Calculated properties

Crystal	Space group	Theory	Remark	B/G	Compressional wave velocity [km/s]	Transverse elastic wave velocity vt [km/s]	Mean sound velocity vm [km/s]	Debye temperature [K]	κph,min [W/(m K)]	experiment
dysprosium tin sulfide (Dy2SnS5)	No. 55	DFT-r2SCAN	-	1.75	5.01	2.86	3.17	344	0.79	-
Zr5Ta	Cm	DFT-r2SCAN	metallic, and in good metals electrons carry most of the heat	3.02	4.29	2.06	2.31	245	0.59	-
Mn(H2PO4)2·4H2O	No. 2	r2SCAN+U+rVV10	-	2.55	4.78	2.42	2.72	391	1.3	-
LaCu6Si2	P4/mmm	DFT-r2SCAN	metallic, and in good metals electrons carry most of the heat	2.07	5.30	2.88	3.21	391	1.0	-
Sr-Au-Ga-Al compound Sr2Au4GaAl3	No. 115	DFT-r2SCAN	metallic, and in good metals electrons carry most of the heat	2.91	3.69	1.79	2.01	216	0.53	-
magnesium silicide (Mg5Si3)	No. 140	DFT-r2SCAN	metallic, and in good metals electrons carry most of the heat	2.38	6.35	3.30	3.69	409	1.0	-
Be(H2PO2)2	P41212	r2SCAN+rVV10	-	2.43	4.34	2.24	2.51	338	1.0	-
Hf-Co-Pt-Zn compound HfCoPtZn	No. 216	DFT-r2SCAN	metallic, and in good metals electrons carry most of the heat	2.80	4.35	2.14	2.40	289	0.79	-
YCuAl2	R-3m	DFT-r2SCAN	metallic, and in good metals electrons carry most of the heat	1.56	6.08	3.57	3.96	451	1.1	-
HfTi2Ir3	P4/mmm	DFT-r2SCAN	metallic, and in good metals electrons carry most of the heat	2.76	4.83	2.39	2.68	319	0.86	-
yttrium gallium oxide (Y3Ga5O12)	No. 230	DFT-r2SCAN	-	1.95	7.14	3.94	4.39	578	1.6	Debye temperature 585 K (garnet, from elastic constants)
C14H42CdN4O16	No. 5	r2SCAN+rVV10	-	2.20	4.25	2.26	2.52	377	1.2	-